Calculated properties

Calculations on Al4GeSr2Zn3 [P-4m2, no. 115] with r²SCAN yield a spectral width of the hyperbolic regime of 0.00 eV and a mean imaginary dielectric constant ε₂ due to interband transitions at wavelengths of 800 to 2500 nm of 33.